Simulation summary

compound, space group, case, theory, "μ_e (best axis, full e–ph matrix elements) [cm²/(V s)]", electron weighted mobility μ_w (mobility × DOS mass^(3/2)) [cm²/(V s)], electron momentum scattering time [fs], "absolute value of the Seebeck coefficient S at n = 10¹⁸ cm⁻³ (n-type, same model) [μV/K]", share of electron resistivity from LA and TA phonon scattering (nearest 5%) [%], "m*_DOS (electrons, HSE06 bands) [m₀]"
CaGa2O4, "P2_1/m, #11", carriers: electrons, "PBEsol, with HSE06's band energies", 180, 37, 36, 310, 0.00, 0.36